Mn5Ti4Hf (No. 123) was studied in r2SCAN, where its sizes of spin moments (with spin-orbit coupling, Hf) equals 0.53 μB, its sizes of spin moments (with spin-orbit coupling, Ti) equals 0.90 μB and its net spin moment (with spin-orbit coupling) equals 7.03 μB per formula unit.
NiAu2(CN)8·8H2O (P-1) was studied in r2SCAN+rVV10, where its sizes of spin moments (with spin-orbit coupling, Ni) equals 1.69 μB and its net spin moment (with spin-orbit coupling) equals 2.00 μB per formula unit.
Ir3MnLa2As4 (No. 115) was studied in r2SCAN, where its sizes of spin moments (with spin-orbit coupling, Mn) equals 3.79 μB.
FeAgTlBr4 (No. 82) was studied in r2SCAN+U+rVV10, where its sizes of spin moments (with spin-orbit coupling, Fe) equals 3.59 μB and its net spin moment (with spin-orbit coupling) equals 4.00 μB per formula unit.
Within r2SCAN, PtFeNb2 (No. 123) is found to have a sizes of spin moments (with spin-orbit coupling, Fe) of 1.93 μB and a net spin moment (with spin-orbit coupling) of 1.43 μB per formula unit.
Within r2SCAN, Al4Np (No. 74) is found to have a sizes of spin moments (with spin-orbit coupling, Np) of 3.44 μB.
Within r2SCAN+U+rVV10, SnMnTlBr5 (No. 15) is found to have a sizes of spin moments (with spin-orbit coupling, Mn) of 4.42 μB.
PuCs3Sb2Te6 (No. 12) was studied in r2SCAN+rVV10, where its sizes of spin moments (with spin-orbit coupling, Pu) equals 4.80 μB.
Cu3Ti2Hf3 (No. 71) was studied in r2SCAN, where its sizes of spin moments (with spin-orbit coupling, Ti) equals 0.41 μB.
Within r2SCAN+rVV10, Pu2LaRb3S6 (No. 12) is found to have a sizes of spin moments (with spin-orbit coupling, Pu) of 4.56 μB and a net spin moment (with spin-orbit coupling) of 9.69 μB per formula unit.
FeBiSrRaO6 (No. 216) was studied in r2SCAN+U, where its sizes of spin moments (with spin-orbit coupling, Fe) equals 3.92 μB.
Cm4BCl5 (C2/m) was studied in r2SCAN+rVV10, where its sizes of spin moments (with spin-orbit coupling, Cm) equals 6.50 μB and its sizes of spin moments (with spin-orbit coupling, B) equals 0.27 μB.
Hf2FeCo (P4/mmm) was studied in r2SCAN, where its sizes of spin moments (with spin-orbit coupling, Hf) equals 0.27 μB, its sizes of spin moments (with spin-orbit coupling, Fe) equals 1.17 μB, its sizes of spin moments (with spin-orbit coupling, Co) equals 1.28 μB and its net spin moment (with spin-orbit coupling) equals 1.17 μB per formula unit.
RbCmPo2 (No. 166) was studied in r2SCAN+rVV10, where its sizes of spin moments (with spin-orbit coupling, Cm) equals 6.73 μB.
Pu3SrK4O12 (No. 229) was studied in r2SCAN, where its sizes of spin moments (with spin-orbit coupling, Pu) equals 1.77 μB and its net spin moment (with spin-orbit coupling) equals 5.65 μB per formula unit.
Within r2SCAN, NpB6 (No. 221) is found to have a sizes of spin moments (with spin-orbit coupling, Np) of 3.61 μB.